Formula, Space group, Case, Functional, Remark, Result
monoclinic CuPS4, "C2/c, No. 15", -, r²SCAN+rVV10, -, pressure coefficient of the band gap dE_g/dP -109 meV/GPa; theoretical ∂E_g/∂(ln V) 1.22 eV; theoretical direct-gap volume deformation potential a_V 0.48 eV; incompressibility K 11.2 GPa
orthorhombic FeAg2F5, "Immm, No. 71", -, r²SCAN+U, -, ⟨q_Bader⟩(Ag) 0.80 e; ⟨q_Bader⟩(Fe) 2.13 e; ⟨q_Bader⟩(F) -0.75 e
monoclinic SnY6As2Se3, "C2/m, No. 12", -, r²SCAN+rVV10, -, imaginary part of the dielectric constant due to interband transitions at 0.5 eV 8.6; imaginary part of the dielectric constant due to interband transitions at 0.75 eV 4.8; imaginary part of the dielectric constant due to interband transitions at 1 eV 3.5; imaginary part of the dielectric constant due to interband transitions at 1.25 eV 3.8; imaginary part of the dielectric constant due to interband transitions at 1.5 eV 5.4; imaginary part of the dielectric constant due to interband transitions at 2 eV 6.9
hexagonal IrLa2Si3, "P6/mmm, No. 191", -, r²SCAN, -, electrical resistivity of a square nanowire 8 nm wide at 300 K (r2SCAN) 66.8 μΩ-cm
monoclinic Nb4CaO8, "Cm, No. 8", -, r²SCAN, -, volume per atom 12 A^3/atom
tetragonal ZrBaN2, "P4/nmm, No. 129", at a temperature of 600 K, r²SCAN, -, heat-carrier mean free path (median) 2.8 nm; median group velocity of heat-carrying phonons 2.6 km s⁻¹; median relaxation time τ of the heat carriers 1.5 ps
cubic Y2Zr2O7 (yttrium zirconate), "Fd-3m, No. 227", -, "r²SCAN, of the electrons alone, at long wavelengths", -, birefringence Δn 0.000; refractive index 2.090
trigonal Ni2MgRb3F9, "P-3m1, No. 164", -, r²SCAN+U, -, volume per atom 13 A^3/atom
Lu6O3N2, C2/m, -1.5% biaxial strain in the (100) plane, r²SCAN, doubtful, energy relative to the unstrained structure 6.503 meV/atom
tetragonal Ga4Pt3RuLa2, "P-4m2, No. 115", -, r²SCAN, -, unscreened Drude plasma frequency ħω_p 3.84 eV; smallest principal Drude plasma energy ħω_p 2.78 eV; lowest-energy plasmon 13.45 eV; quasi-static Q_LSPR (−ε_1/ε_2) at 633 nm 0.16; solar absorptance of an opaque sample 41 %; visible transmittance T_vis at a film thickness of 10 nm 25 %
orthorhombic CdSr2O3, "Cmcm, No. 63", -, HSE06, -, theoretical E_g^dir 3.48 eV; theoretical energy gap including spin-orbit interaction 3.00 eV; calculated density 5.04 g/cm3; formation energy with respect to competing phases 45 meV/atom
rhombohedral Zr2ScKO2N2 (0001), "R3m, No. 160", -, r²SCAN, -, surface energy σ 0.5 J/m²
Mo2NiCo, P4/mmm, -, MACE-MPA-0 (machine-learned potential), -, heat of formation 0.0 eV per atom
trigonal W3Ta4Ti2, "P-3m1, No. 164", -, r²SCAN, -, stiffness coefficient c11 306 GPa; stiffness coefficient c12 172 GPa; stiffness coefficient c13 169 GPa; stiffness coefficient c33 272 GPa; stiffness coefficient c44 72.1 GPa; stiffness coefficient c14 -2.0 GPa
rhombohedral FeU3P6O24, "R3, No. 146", -, r²SCAN+U, -, NN P–O separation 1.49 Å; NN Fe–O separation 1.99 Å; NN U–O separation 2.13 Å
tetragonal Pt4Si (001), "P4/nmm, No. 129", 2 Pt termination above 2 Pt and Si, r²SCAN, -, electron work function 5.8 eV
monoclinic PtNi2, "C2/m, No. 12", -, r²SCAN, -, N(E_F) 1.21 per eV per atom
CaZn3V4O12, P-1, -, r²SCAN+U, -, E above hull 67 meV/atom; calculated density 5.28 g/cm3
anatase titanium(IV) oxide, -, Y-F pair (YTi–FO), HSE06, shallow levels aren't counted, highest stable charge state 1 e; lowest stable net charge 0 e
B6As, R-3m, Se on As's site, r²SCAN with HSE06 band edges, further charges may be stable, "zero-phonon line for hole capture in charge state 0 2.31 eV; lattice relaxation energy for hole capture by the 0 charge state 0.34 eV; ⟨ħω⟩ (h⁺ capture, initial q = 0) 39 meV; lower bound to the Huang-Rhys S factor for hole capture at a centre in charge state 0 8.6; classical energy barrier for hole capture by multiphonon emission at charge 0 2.88 eV; emission maximum assuming radiative hole capture by a center of charge 0 1.97 eV"
orthorhombic YScO3 (yttrium orthoscandate), "Ibca, No. 73", -, HSE06, -, theoretical E_g^dir 5.65 eV
BaRuPF, P4/nmm, -, r²SCAN, -, stiffness coefficient c11 164 GPa; stiffness coefficient c12 72.8 GPa; stiffness coefficient c13 56.7 GPa; stiffness coefficient c33 116 GPa; stiffness coefficient c44 37.3 GPa; stiffness coefficient c66 74.8 GPa
orthorhombic ordered W0.75Mo0.25Ru3, "Pmm2, No. 25", -, r²SCAN+SOC, -, density of states N(E) averaged over approximately E_F ± 0.4 eV 0.974 states/eV per atom
RbEuI3, Cmcm, at 300 K, r²SCAN+rVV10, -, grain-interior phonon thermal conductivity parallel to a at 100 nm grain size 0.49 W m-1 K-1; intragrain lattice thermal conductivity along b for a grain size of 100 nm 0.25 W m-1 K-1; intragrain lattice thermal conductivity along c for a grain size of 100 nm 0.57 W m-1 K-1
monoclinic C5H12ClNO2, "P21, No. 4", -, r²SCAN+rVV10, -, theoretical E_g^dir 5.48 eV
Ag2CaGe, Fm-3m, -, PET-OMAD-S (machine-learned potential), -, single-crystal elastic constant C11 62.97 GPa; single-crystal elastic constant C12 68.41 GPa; single-crystal elastic constant C44 15.16 GPa
La2Lu4CuAg, I4mm, -, PBEsol, -, volume per atom 26 A^3/atom
rhombohedral SnMgAcBr, "R-3m, No. 166", -, r²SCAN+rVV10, -, E above hull 50 meV/atom; cohesion energy 3.83 eV per atom; calculated density 5.73 g/cm3; ΔE_f with SOC -1.171 eV per atom
Hf3Al3N, Fd-3m, -, r²SCAN, -, "thermal-conductivity-weighted median phonon mean free path at 300 K from r2SCAN BTE calculations 59.5 nm; four-phonon scattering rate of heat-carrying phonons normalized to their total rate at 300 K (Boltzmann equation, r2SCAN functional) 2.8 %; κ_L(isotopically pure)/κ_L(natural) − 1 (r2SCAN, 300 K) 1.0 %"
tetragonal MnNiTeO6, "P42nm, No. 102", at a temperature of 600 K, r²SCAN+U, -, lattice thermal conductivity (κ_l) along [100] 11 W m-1 K-1; phonon thermal conductivity along b 11 W m-1 K-1; κ_lat (c axis) 13 W m-1 K-1
Sr2TbAlSe5, Cmc21, "Se vacancy, site 4a at 0 0.5 0.91, in the growth that favours it most", r²SCAN+rVV10 with HSE06 band edges, further charges may be stable, defect formation enthalpy with the Fermi energy at midgap 1.42 eV
monoclinic AgPd, "C2/m, No. 12", -, r²SCAN, -, softest optical mode frequency at q = 0 (negative if unstable) 81.66 1/cm